When CsKNaSb (P-3m1, trigonal) is calculated with DFT-HSE06, the calculated bandgap energy is 0.96 eV.

When ScMn4Al8 (I4/mmm, tetragonal) is calculated with DFT-r2SCAN, the calculated bandgap energy is 0.00 eV.

When the (010) face of Ca2RuSi2 (C2/m, monoclinic) (4.3 Å thick film) is calculated with DFT-PBEsol, the calculated bandgap energy is 0.00 eV.

When NaV2Co2Sb3 (P3m1, trigonal) is calculated with DFT-HSE06, the calculated bandgap energy is 0.08 eV.

When CdPtIn (F-43m, cubic) is calculated with DFT-HSE06, the calculated bandgap energy is 0.00 eV.

When AuSbF6 (R-3, rhombohedral) is calculated with HISS, the calculated bandgap energy is 3.57 eV.

We ran DFT-HSE06 on ordered MoSn1.5Ge0.5 (Fmm2, orthorhombic) (cell parameters taken from Mo2Sn3Pb) and found that its calculated bandgap energy is 0.00 eV.

We ran r²SCAN+rVV10 on C4H6N2OS (P212121) and found that its calculated bandgap energy is 3.99 eV.

When CsPbVSe4 (Pnma, orthorhombic) is calculated with DFT-HSE06, the calculated bandgap energy is 2.05 eV.

We ran r²SCAN+rVV10 on Ba12Pd5Cu (C2/m) and found that its calculated bandgap energy is 0.00 eV.

When MgTiPd2 (P4/mmm, tetragonal) is calculated with DFT-r2SCAN, the calculated bandgap energy is 0.00 eV.

When potassium tetraborate (K2B4O7) (P-1, triclinic) is calculated with DFT-r2SCAN, the calculated bandgap energy is 5.51 eV.

When Mn4Fe2GaGe (Amm2, orthorhombic) is calculated with DFT-r2SCAN, the calculated bandgap energy is 0.00 eV.

When Al24SnGe4TcO48 (Cm, monoclinic) is calculated with DFT-HSE06, the calculated bandgap energy is 3.01 eV.

When Tl2Mn2TiSe4 (C2/m) is calculated with DFT-HSE06, the calculated bandgap energy is 1.27 eV.

When LuIr (P63/mmc) is calculated with HSE12s, the calculated bandgap energy is 0.00 eV.

When Zn2InO2(PO4) (C2/c, monoclinic) is calculated with DFT-HSE06, the calculated bandgap energy is 4.07 eV.

When Sr2P2Se6 (P21/c, monoclinic) is calculated with DFT-HSE06, the calculated bandgap energy is 3.18 eV.

We ran DFT-HSE06 on CdZn2STe2 (C222, orthorhombic) and found that its calculated bandgap energy is 0.66 eV.

When tephroite (manganese orthosilicate) is calculated with DFT-HSE06, the calculated bandgap energy is 3.80 eV.

We ran DFT-HSE06 on ordered Ag2MgGa0.875Al0.125F7 (C2/m, monoclinic) and found that its calculated bandgap energy is 3.83 eV.

We ran HSE12s+SOC on a film with its surfaces parallel to the (100) planes of Pd4Au5 (approx. thickness: 8 Å, orientation: {110} (parent cubic basis)) and found that its calculated bandgap energy is 0.00 eV.

When a substitutionally disordered alloy of LaLuxSc1−xO3 (x = 0.25) (Pnma, orthorhombic) is calculated with DFT-HSE06, the calculated bandgap energy is 5.86 eV.

When Cu2AuF8 (P-1) is calculated with DFT-HSE06, the calculated bandgap energy is 0.26 eV.